DFT results

According to r²SCAN, Nb2CuAg3 [P-6m2, #187] has a density of 9.744 g/cm³, a mean distance to the nearest neighbour of 2.638 Å, a lattice constant a of 4.595 Å, a lattice constant c of 5.340 Å, a mean distance from Cu to its 11 nearest neighbours of 2.822 Å and a mean distance from Ag to its 11 nearest neighbours of 2.831 Å.

At the r²SCAN level, Sc4RhCo2Zn [R-3m, #166] shows a density of 5.984 g/cm³ and a mean distance to the nearest neighbour of 2.739 Å.

According to r²SCAN, Ni0.4W0.3B0.2P0.1 metallic glass (remark: a learned potential made the glass) has a density of 12.14 g/cm³, a mean coordination of 11.5, a mean bond length of 2.508 Å and a formation energy of -0.0784 eV/atom.

At the r²SCAN level, Zr4Pt2C [Fd-3m, #227] shows a density of 10.24 g/cm³, a cohesive energy of 6.97 eV/atom and a states at Fermi level of 0.662 per eV per atom.

According to r²SCAN+rVV10, Ca2Ga2SeS4 [P-3m1, #164] has a density of 3.41 g/cm³, an energy above competing phases of 117 meV/atom and a cohesive energy of 4.27 eV/atom.

At the r²SCAN level, Sc2B4O9 [C2, #5] shows a density of 2.71 g/cm³, an energy above competing phases of 100 meV/atom and a cohesive energy of 6.83 eV/atom.

At the a learned potential level, a-Ga12Ge22S19.7Se38.3Si8 shows a density of 3.917 g/cm³, a number density of 37.363 atoms/nm³ and a mean coordination of 2.932.

According to GGA-PBEsol, TiVC2 [R-3m, #166] has a density of 5.51 g/cm³, an energy above competing phases of 20 meV/atom and a states at Fermi level of 0.39 per eV per atom.

According to r²SCAN+rVV10, Nd2OsSi2 [C2/m, #12] has a density of 8.30 g/cm³, an energy above competing phases of 0 meV/atom and a states at Fermi level of 0.49 per eV per atom.

According to r²SCAN+rVV10, InAlBi2 [P2/m] has a density of 6.93 g/cm³, an energy above competing phases of 73 meV/atom, a cohesive energy of 2.82 eV/atom and a states at Fermi level of 0.02 per eV per atom.

At the r²SCAN+rVV10 level, InSn2Te3 [P-3m1, #164] shows a density of 6.59 g/cm³, an energy above competing phases of 28 meV/atom, a cohesive energy of 3.16 eV/atom and a states at Fermi level of 0.34 per eV per atom.

According to r²SCAN, ScPtSi [Pnma, #62] has a density of 8.95 g/cm³, an energy above competing phases of -56 meV/atom, a cohesive energy of 6.06 eV/atom and a states at Fermi level of 0.36 per eV per atom.

According to r²SCAN+rVV10, ullmannite-type BiIrTe has a density of 12.56 g/cm³, an energy above competing phases of -96 meV/atom and a cohesive energy of 4.51 eV/atom. Experiment gives BiIrTe (pyrite-type derivative) a density of 12.79 g/cm³ (298 K, X-ray density).